SrPbMgH6 in No. 156; N12; conventional cell volume 105.7 Å³; number of formula units Z 1